{"formula": "CrNi", "sg": "P4/mmm", "xc": "r²SCAN", "C11 [GPa]": 308, "C12 [GPa]": 28.2, "C13 [GPa]": 119, "C33 [GPa]": 300, "C44 [GPa]": 157, "C66 [GPa]": 49.6}
{"formula": "CsGdTe4", "sg": "P4/nbm", "xc": "r2SCAN+rVV10 and PBEsol", "highest polar LO phonon frequency [1/cm]": 168}
{"formula": "In3GaO6", "sg": "R-3", "xc": "Boltzmann equation in r2SCAN", "relative coherence contribution to the lattice thermal conductivity at room temperature (BTE, r2SCAN) [%]": 5.28, "ratio of maximum to minimum directional lattice thermal conductivity at room temperature from the Boltzmann transport equation with the r2SCAN functional": 1.19, "r2SCAN BTE phonon thermal conductivity κph in the direction of poorest heat conduction at room temperature [W/m-K]": 10.46, "mean relative phonon linewidth at room temperature (BTE, r2SCAN) [%]": 1.96, "κl,avg at room temperature (r²SCAN) [W/m-K]": 11.78}
{"formula": "V2NiSi2", "sg": "C2/m", "xc": "r²SCAN", "atomic volume [Å3/atom]": 12.5}
{"formula": "Co3PdPt2", "sg": "Amm2", "case": "ferromagnetic (010) planes stacked antiferromagnetically", "xc": "HSE", "electronic density of states near the Fermi level (within about 0.4 eV) [states/eV per atom]": 0.380, "maximum site-projected spin moment [μB]": 2.437}
{"formula": "AgBiF4", "sg": "P4/mmm", "case": "point defect Sr_Ag", "xc": "r2SCAN with HSE06 band edges", "(1+/0) donor level above the valence band [eV]": 3.80, "donor ionization energy (1+/0) [eV]": 0.01}
{"formula": "Y3Rh4Ge13", "sg": "Pm-3n", "xc": "r²SCAN", "Y 4d PDOS at EF (states/eV/Y atom)": 0.27, "Rh 4d PDOS at EF (states/eV/Rh atom)": 0.19, "Ge 4s PDOS at EF (states/eV/Ge atom)": 0.039, "Ge 4p PDOS at EF (states/eV/Ge atom)": 0.24}
{"formula": "Mn3B2(101)", "sg": "P4/mbm", "case": "5.1 Å slab", "xc": "AM05", "magnetization M [Bohr magnetons per atom]": 0.82}